Q: What does MACE-MPA-0 (machine-learned potential) give for triclinic Co4 Fe1 Ni12 Pt1 (P-1)?
A: The unit cell volume is 203.9 Å³ and the number of formula units Z is 1.

Q: What does TPSS give for tetragonal As2 Nb1 Sn2 Ti1 (P4mm)?
A: The unit cell volume is 119.2 Å³ and the number of atoms in the cell is 6.

Q: What does PBEsol give for Rb3Na2AuSb2 (R-3m)?
A: The unit cell volume (hexagonal axes) is 803.5 Å³ and the number of formula units Z is 3.

Q: What does r2SCAN+rVV10 give for CuRe2O8 (P-1)?
A: The unit cell volume is 165.7 Å³ and the number of formula units Z is 1.

Q: What does r2SCAN give for Cu2SnF8 (C2/m)?
A: The unit cell volume is 273.5 Å³ and the number of formula units Z is 2.

Q: What does SG4 give for orthorhombic Cu2 Hg1 Te2 (Pmmn)?
A: The unit cell volume is 211.8 Å³ and the number of atoms in the cell is 10.

Q: What does r2SCAN give for CuSnSb2 (Cmmm)?
A: The unit cell volume (Z = 2) is 193.8 Å³.

Task: estimate the LDA result for MgCdZn2S4 (P3m1).
Answer: unit cell volume 336.7 Å³, number of formula units Z 2 and volume per atom 21.04 Å³

Task: estimate the r2SCAN result for hexagonal Ga3 H1 Hf3 Mo2 (P63/mcm).
Answer: unit cell volume (18 atoms) 279.7 Å³

Task: estimate the MACE-MPA-0 (machine-learned potential) result for SnO2 (P63/mmc).
Answer: unit cell volume (Z = 4) 360.3 Å³

Q: What does HSE12s give for tetragonal Pt1 Ru1 Sc1 Zr1 (I-4m2)?
A: The unit cell volume (8 atoms) is 138.6 Å³.

Q: What does PBEsol give for orthorhombic Al1 In1 N6 Sc4 (Cmmm)?
A: The unit cell volume is 264.0 Å³ and the number of atoms in the cell is 24.

Task: estimate the SevenNet-0 (machine-learned potential) result for monoclinic La3 N1 O1 S1 Se1 (Cm).
Answer: unit cell volume (28 atoms) 659.1 Å³

Task: estimate the SCAN+rVV10 result for Kr (Im-3m).
Answer: unit cell volume 85.91 Å³, number of atoms in the cell 2 and volume per atom 42.96 Å³

Task: estimate the MACE-MPA-0 (machine-learned potential) result for orthorhombic Cu2 Fe1 Se4 Sn1 (Fmm2).
Answer: unit cell volume (32 atoms) 754.4 Å³ and volume per atom 23.58 Å³

Task: estimate the WC result for fcc ScH2.
Answer: unit cell volume 105.3 Å³ and number of formula units Z 4

Task: estimate the r2SCAN+D3(BJ) result for Pt5Pd3 (R-3m).
Answer: unit cell volume (hexagonal axes) 357.5 Å³ and number of formula units Z 3

Task: estimate the r2SCAN+D4 result for orthorhombic As1 Cl1 Hg2 (Pmma).
Answer: unit cell volume 227.1 Å³ and number of atoms in the cell 8

Q: What does r2SCAN give for monoclinic ordered Cd0.75Hg0.25S0.25Se0.75 (Pm)?
A: The unit cell volume is 225.7 Å³ and the number of atoms in the cell is 8.

Q: What does RPBE give for rock-salt HfC (Fm-3m)?
A: The unit cell volume is 102.0 Å³, the number of atoms in the cell is 8 and the volume per atom is 12.75 Å³.

Q: What does r2SCAN give for orthorhombic Ag1 Ba6 Si2 (Immm)?
A: The unit cell volume is 1536 Å³ and the number of formula units Z is 4.

Q: What does r2SCANh give for tetragonal Cd1 Cu2 O4 (I41/a)?
A: The unit cell volume (Z = 4) is 295.7 Å³.

Task: estimate the PBE result for CuAu-ordered AlGaAs2 (P-4m2).
Answer: unit cell volume 95.11 Å³ and number of formula units Z 1

Task: estimate the PBEsol result for rhombohedral ordered PbTe0.75Se0.25 (R3m).
Answer: unit cell volume (hexagonal axes) 782.8 Å³, number of atoms in the cell 24 and volume per atom 32.62 Å³